* amorphous 29.9Al<sub>2</sub>O<sub>3</sub>·49.4ZrO<sub>2</sub>·20.8HfO<sub>2</sub>: r²SCAN+rVV10 (remark: a learned potential made the glass) vibrational entropy at 300 K 1.98 k_B per atom, zero-point energy 77.8 meV/atom
* amorphous Zn60In30W10 oxide: r²SCAN+rVV10 (remark: a learned potential made the glass) vibrational entropy at 300 K 2.78 k_B per atom, zero-point energy 60.7 meV/atom
* amorphous Sb29S38Se33: r²SCAN+rVV10 vibrational entropy at 300 K 4.79 k_B per atom, zero-point energy 29.0 meV/atom
* amorphous Zr48Al31Hf21 oxynitride with 29% N: r²SCAN+rVV10 (remark: a learned potential made the glass) vibrational entropy at 300 K 2.12 k_B per atom, zero-point energy 74.5 meV/atom
* amorphous Si61Y39 oxynitride with 14% N: r²SCAN+rVV10 (remark: a learned potential made the glass) vibrational entropy at 300 K 1.94 k_B per atom, zero-point energy 89.4 meV/atom
* Mo<sub>72</sub>Ti<sub>16</sub>Ta<sub>12</sub> metallic glass: r²SCAN (remark: a learned potential made the glass; some cells are partly ordered) vibrational entropy at 300 K 4.09 k_B per atom, zero-point energy 30.6 meV/atom
* amorphous 69.2Ta<sub>2</sub>O<sub>5</sub>·17.8La<sub>2</sub>O<sub>3</sub>·13.1SiO<sub>2</sub>: r²SCAN+rVV10 (remark: a learned potential made the glass) vibrational entropy at 300 K 2.50 k_B per atom, zero-point energy 71.2 meV/atom
* amorphous Ge49Sb15S36: r²SCAN+rVV10 (remark: a learned potential made the glass) vibrational entropy at 300 K 4.25 k_B per atom, zero-point energy 32.7 meV/atom
* amorphous Ta33W31Ba19Ti17 oxide: r²SCAN+rVV10 (remark: a learned potential made the glass) vibrational entropy at 300 K 2.68 k_B per atom, zero-point energy 70.4 meV/atom
* amorphous 78HfO<sub>2</sub>·22BaO: r²SCAN+rVV10 (remark: a learned potential made the glass) vibrational entropy at 300 K 2.77 k_B per atom, zero-point energy 62.1 meV/atom
* amorphous 80.4HfO<sub>2</sub>·13.8TiO<sub>2</sub>·5.8Al<sub>2</sub>O<sub>3</sub>: r²SCAN+rVV10 (remark: a learned potential made the glass) vibrational entropy at 300 K 2.31 k_B per atom, zero-point energy 70.8 meV/atom
* amorphous 90.1SiO<sub>2</sub>·5.5Al<sub>2</sub>O<sub>3</sub>·4.4P<sub>2</sub>O<sub>5</sub>: r²SCAN+rVV10 (remark: a learned potential made the glass) vibrational entropy at 300 K 1.68 k_B per atom, zero-point energy 104 meV/atom